Computed values

compound, symmetry, theory, direct absorption edge (α = 1 μm⁻¹) [eV], calculated absorption onset relative to the band gap [eV], direct absorption edge (α = 10 μm⁻¹) [eV], direct absorption coefficient at 589 nm [per μm], theoretical maximum power conversion efficiency of a 0.5 μm thick solar cell from direct absorption [%]
ordered Cs0.4Rb0.6H, C2/m, r²SCAN+rVV10 shifted to the HSE06 gap, 3.68, 0.03, 4.21, 0.00, 0.6
NaLiHg2F6, R-3, r²SCAN shifted to the HSE06 gap, 4.27, 0.30, 4.93, 0.00, 0.0
lanthanum borogermanate stillwellite, P3_1, r²SCAN shifted to the HSE06 gap, 6.57, 0.48, 7.09, 0.00, 0.0
Na2MnI2Cl2, C2/m, r²SCAN+U+rVV10 shifted to the HSE06 gap, 4.78, 0.29, 5.04, 0.00, 0.0
TlMgSbCl6, P312, r²SCAN+rVV10 shifted to the HSE06 gap, 3.95, 0.10, 4.10, 0.00, 0.0
KV2AsO8, C2/m, r²SCAN shifted to the HSE06 gap, 4.40, 0.34, 4.91, 0.00, 0.0
KLiB2Br8, R-3, r²SCAN+rVV10 shifted to the HSE06 gap, 6.00, 0.05, 6.37, 0.00, 0.0
KGdTa2O7, P4/mmm, r²SCAN shifted to the HSE06 gap, 4.48, 0.85, 5.70, 0.00, 0.1
KMg6(P3O10)(P2O7)2, P21/m, r²SCAN shifted to the HSE06 gap, 7.95, 0.62, 9.28, 0.00, 0.0
BaCrSn2F8, P-1, r²SCAN+U+rVV10 shifted to the HSE06 gap, 3.81, 0.26, 4.33, 0.00, 0.4
CaZrWO6, P-31c, r²SCAN shifted to the HSE06 gap, 5.05, 0.03, 5.17, 0.00, 0.0
ZnIn2GeO6, R3, r²SCAN shifted to the HSE06 gap, 3.65, 0.41, 4.55, 0.00, 0.8
RbKGa2F8, I-4, r²SCAN shifted to the HSE06 gap, 8.22, 0.01, 8.59, 0.00, 0.0
K3RuH7, Fmm2, r²SCAN shifted to the HSE06 gap, 5.41, 1.30, 5.72, 0.00, 0.0
Li2WSiN4, I-4, r²SCAN shifted to the HSE06 gap, 4.20, 0.43, 4.76, 0.00, 0.0
CsRb(BH4)2, R-3m, r²SCAN shifted to the HSE06 gap, 7.02, 0.14, 7.27, 0.00, 0.0
Li2CaNbF8, I-4, r²SCAN shifted to the HSE06 gap, 4.37, 1.16, 8.72, 0.00, 0.4
Ag2AlBS4, I-4, r²SCAN shifted to the HSE06 gap, 3.59, 0.36, 4.10, 0.00, 1.0
CaCrTi(PO4)3, R3c, r²SCAN+U shifted to the HSE06 gap, 3.95, 0.05, 4.98, 0.00, 0.0
nickel metaphosphate, C2/c, r²SCAN+U shifted to the HSE06 gap, 6.06, 0.09, 6.66, 0.00, 0.0
CsCo2InCl8, R-3, r²SCAN+U+rVV10 shifted to the HSE06 gap, 3.87, 0.13, 4.36, 0.00, 0.2
Rb3GdBr2Cl4, C2, r²SCAN+rVV10 shifted to the HSE06 gap, 5.90, 0.06, 7.38, 0.00, 0.0
FrCuInF6, Imma, r²SCAN shifted to the HSE06 gap, 4.61, 0.16, 6.13, 0.00, 0.0
sodium metasilicate, Cmc2_1, r²SCAN shifted to the HSE06 gap, 6.53, 0.78, 7.37, 0.00, 0.0